Calculated properties

| formula | space group | method | result |
|---|---|---|---|
| BaGaH5 | P21212 | DFT (r2SCAN) | conventional cell volume 178.1 Å³; number of formula units Z 2; volume per atom 12.72 Å³ |
| Si₂As₂O₇ | C2, no. 5 | DFT (r2SCAN) | unit cell volume (22 atoms) 350.9 Å³; volume per atom 15.95 Å³ |
| ZrCl₄ | P2/c, no. 13 | PBE+D3(BJ) | unit cell volume 276.3 Å³; number of atoms in the cell 10 |
| TiSiO₄ | I4₁/a, no. 88 | MACE-MPA-0 (machine-learned potential) | unit cell volume 218.6 Å³; number of formula units Z 4; volume per atom 9.107 Å³ |
| Pb₃HgNb₂O₉ | Cm, no. 8 | DFT (r2SCAN) | unit cell volume (Z = 2) 447.3 Å³ |
| Ti₂GaSn | I4̄m2, no. 119 | DFT (PBEsol) | cell volume V (8 atoms) 137.2 Å³ |
| Sr₂CuN₂ | I4/mmm, no. 139 | DFT (PBEsol) | cell volume 177.2 Å³; number of formula units Z 2; volume per atom 17.72 Å³ |
| DyNiCuSi₂ | I4̄m2, no. 119 | DFT (r2SCAN) | conventional cell volume 150.6 Å³; number of formula units Z 2 |